First-principles data

r2SCAN+U run on NaMnAsO4 in No. 62 finished: number of electrons in occupied 3d states per Mn atom = 5.2, centre of gravity of the occupied Mn 3d states with respect to the top of the valence band = -2.14 eV, number of electrons in occupied 4s states per As atom = 0.5, centre of gravity of the occupied As 4s states with respect to the top of the valence band = -9.34 eV, number of electrons in occupied 4p states per As atom = 1.2, centre of gravity of the occupied As 4p states with respect to the top of the valence band = -5.80 eV
DFT (r2SCAN) run on TiTaMn4 in No. 216 finished: electronic density of states N(E_F) with SO coupling = 0.89 per eV per atom, binding energy per atom relative to free atoms (SOC included) = 4.25 eV/atom
DFT (r2SCAN) run on Fe2Ga3 in No. 164 finished: number of electrons in occupied 3d states per Fe atom = 6.8, occupied Fe 3d band center relative to the Fermi level = -2.71 eV, number of electrons in occupied 4s states per Ga atom = 1.1, occupied Ga 4s band center relative to the Fermi level = -6.97 eV, number of electrons in occupied 4p states per Ga atom = 2.3, occupied Ga 4p band center relative to the Fermi level = -3.82 eV
r2SCAN+rVV10 run on amorphous Sn–Hf–Ge–O (21.7 at.% Sn, 7 at.% Hf, 4.7 at.% Ge and 66.7 at.% O) (remark: a learned potential made the glass) finished: density (d) = 6.870 g/cm³, Young's modulus = 124.152 GPa, average cation coordination number = 5.831, bond length (mean) = 2.050 Å, formation energy relative to the pure elements = -2.134 eV/atom
DFT (r2SCAN) run on CaFeAl9 in No. 194 finished: bandwidth of hyperbolic dispersion = 0.00 eV, absorptive part ε_2 of the interband dielectric function averaged from 800 to 2500 nm = 42
DFT (r2SCAN) run on TiRu3Ga2 in No. 123 finished: ⟨q_Bader⟩(Ti) = 1.48 e, ⟨q_Bader⟩(Ru) = -0.81 e, ⟨q_Bader⟩(Ga) = 0.48 e
r2SCAN+U run on K2FePuO6 in No. 225 finished: n-type DOS effective mass = 8.0 m₀, effective density of states in the conduction band at room temperature = 5.7e+20 cm⁻³, gap to the next-higher conduction band in the same spin channel = 0.00 eV, energy separation to the opposite-spin conduction band minimum = 0.03 eV, effective hole mass = 2.9 m₀, m_dh* = 8.6 m₀
the study of adsorption in HSE06+D4 (starting from r2SCAN+rVV10's structures) run on LaBi3O4Br4(001) in No. 12, slab: large finished: ΔE_ads(H2O) at the HSE06-D4 level = -0.53 eV
DFT (r2SCAN) run on Mg8Rh4B in No. 227 finished: volume-normalized absorption cross section of a small nanosphere in water (400–700 nm) = 20 μm²/μm³, volume-normalized absorption cross section of a small nanosphere in water (700–1350 nm) = 6.2 μm²/μm³
DFT (PBEsol) run on Mg3La, (0001)-cut slab, ≈8-Å-thick layer (remark: doubtful) finished: density of states within about 0.2 eV of the Fermi energy = 0.898 states/eV per atom
DFT (r2SCAN) run on Mg3Pt2Ag in Cmmm finished: ε_1 at 633 nm = -14, optical dielectric constant (imaginary part, 633 nm) = 13
r2SCAN+rVV10 run on Ba6Te5Se in No. 12 finished: C44 = 28.0 GPa, C55 = 28.1 GPa, C66 = 20.2 GPa, C15 = -11.1 GPa, C25 = 11.0 GPa, C35 = 0.0 GPa
r2SCAN+rVV10 run on BaYb2Sb2 in No. 164 finished: reflectivity (450 nm) = 31 %, reflectivity (550 nm) = 30 %, reflectivity (633 nm) = 28 %, reflectivity (650 nm) = 27 %
hybrid DFT (HSE06) run on beta-gallium oxide in No. 12, N_O–Li_Ga pair finished: (0/2−) defect level above the top of the valence band = 2.59 eV, (0/2−) defect level below the bottom of the conduction band = 1.60 eV, (2−/3−) defect level above the top of the valence band = 3.79 eV, (2−/3−) defect level below the bottom of the conduction band = 0.39 eV
DFT (r2SCAN) run on Ir6Sn5B2 in No. 189, Mössbauer hyperfine parameters of 193Ir finished: isomeric shift of iridium referred to Ir metal = -0.57 mm/s
r2SCAN and r2SCAN+rVV10 run on GeI2 in R-3m finished: optical permittivity ε_opt = 7.11, ionic contribution to the dielectric constant = 30.5, RI = 2.67, n_max − n_min = 0.588, normal-incidence reflectivity from ε_∞ = 0.207, electronic contribution to the polarizability = 17.2 Å³ per formula unit